Computed values

ScSbSeTe2 (space group Cm) by PET-MAD-S 1.6+D3(BJ) (machine-learned potential) → volume of the unit cell 546.6 Å³, number of atoms in the cell 20
Cu2GeTe3 (space group Cc) by r2SCAN → conventional cell volume (Z = 4) 643.4 Å³
SiC3 (space group P6_3mc) by r2SCAN → unit-cell volume (8 atoms) 88.64 Å³, volume per atom 11.08 Å³
Sc5FePd4 (space group P4/mmm) by r²SCAN+rVV10 → unit-cell volume (Z = 1) 170.3 Å³
PtCo3Ge4 (space group Pm) by PBE → unit cell volume 114.7 Å³, number of atoms in the cell 8
PbSn4Te5 (space group I4/mmm) by PBE → conventional cell volume (Z = 2) 677.3 Å³
Ge5SSe2Te2 (space group I4mm) by rev-vdW-DF2 → unit cell volume 488.1 Å³, number of atoms in the cell 20
Ti2TaNbSe8 (space group Cm) by PET-OMAD-S (machine-learned potential) → conventional cell volume 577.3 Å³, number of formula units Z 2
PbSi2O5 (space group Pmn2_1) by r²SCAN+rVV10 → cell volume V (Z = 2) 228.8 Å³
MgCd3S4 (space group C2/m) by r2SCAN → unit-cell volume 314.7 Å³, number of formula units Z 2, volume per atom 19.67 Å³
HfZrC2 (space group P-3m1) by MACE-MPA-0 (machine-learned potential) → volume of the unit cell 206.4 Å³, number of formula units Z 4
TiSiO4 (space group F-43m) by PBEsol → cell volume (24 atoms) 498.9 Å³, volume per atom 20.79 Å³